Calculated properties

1. monoclinic palladium diselenide, hole transport: r²SCAN with spin–orbit coupling (remark: The undoped crystal's own electrons and holes change the coefficient by 10 μV/K or more up to 10¹⁹ per cm³ at 300 K, up to 10²⁰ at 600 K and up to 10²¹ at 900 K, and the second set's often at heavier doping and lower temperature too. Those values, of which some even have their sign reversed, hang on the gap, and on giving electrons and holes the same relaxation time. r2SCAN usually makes a gap too narrow. HSE06 gives these bands a gap of 0.71 eV) Seebeck coefficient (1e+18 cm⁻³ doping, 300 K) -121 μV K⁻¹, Seebeck coefficient (1e+19 cm⁻³ doping, 300 K) 256 μV K⁻¹, Seebeck coefficient (1e+20 cm⁻³ doping, 300 K) 230 μV K⁻¹, Seebeck coefficient (1e+21 cm⁻³ doping, 300 K) 99 μV K⁻¹
2. K/InAlAs<sub>2</sub>(110) Schottky contact: DFT (r2SCAN) interfacial energy γ -0.27 J m⁻²